Calculated properties

Crystal, Symmetry, System, experimental value, Functional, Remark, Computed E_gap [eV]
Ba2CeTiO6, C2/m, -, -, HSE06, -, 4.01
strontium tetrahydroborate, R-3, -, -, HSE06, -, 7.36
Rb2RaSiS4, I-42m, -, -, DD-r2SCANH with spin-orbit coupling, -, 4.91
Cs2NiF6, Fm-3m, -, -, HSE06, -, 4.52
Sc2PbZrO6, Pmn21, -, -, HSE06, -, 4.34
Ba2LaSbO6, C2/m, -, -, HSE06, -, 5.81
Y2NiTiO6, P4/mmm, -, -, PBEsol, not the ground state, 0.00
RuAgPt2, P3m1, -, -, PBE, -, 0.00
Mo4STe7, Pm, "atomically thin sheet, 2 layers", -, PBE+D3(BJ), -, 0.00
Na2TiO3, R-3, -, -, r²SCAN, -, 3.86
Ba2CaMoO6, Fm-3m, -, -, HSE06, -, 3.46
La2Zr3SnSi3, P2_1, -, -, r²SCAN, -, 0.00
BAlN2, P3m1, -, -, PBE, -, 4.24
cubic perovskite CsYbF3, -, -, -, HSE06, -, 1.86
Mg2MnWO6, R3, -, -, r2SCAN+U, -, 2.43
Na2PbI4, C2/m, -, -, HSE06, -, 3.41
thorium(IV) selenide, P4/n, -, -, rev-vdW-DF2, -, 0.90
Ba2LaNbO6, C2/m, -, -, GW (G0W0 from r2SCAN), -, 4.87
K7Li4Ca4Au4, I4/mmm, -, -, r²SCAN, -, 0.00
KNiAsO4, R-3, -, -, r2SCAN+rVV10, -, 2.94
LiCaSb, F-43m, -, -, HSE06, -, 1.27
Ag2SnBr6, Cm, -, -, r2SCAN+rVV10, -, 0.96
lithium barium orthophosphate, I-4, -, -, DD-r2SCANH with spin-orbit coupling, -, 9.07
rock-salt CaS, Fm-3m, "+2.4% biaxial strain in the (001) plane, other dimensions held", unstrained CaS (Fm-3m): band gap = 4.4 eV (indirect), LDA, -, 2.12
anhydrous beryllium sulfate, I-4, -, -, GLLB-SC, -, 11.34
cubic CsPbBr3, Pm-3m, -, -, r2SCAN+rVV10, -, 1.89
α-gallia, R-3c, -, "band gap = 5.1 eV (α, corundum)", HSE06@PBE, -, 4.41
SiO2, P6222, +1% uniaxial strain along [0001], "unstrained SiO2 (quartz, P3121): band gap = 9.0 eV (approximate)", PBEsol, -, 5.45
LiThRhSn, F-43m, -, -, r²SCAN, -, 0.78
NaZn2InS4, R-3m, -, -, DD-RSH-CAM with spin-orbit coupling, -, 3.82
Mn4GaAl, P4/mmm, -, -, PBEsol, -, 0.00
YMnSbO, P4/nmm, -, -, r2SCAN+rVV10, -, 0.45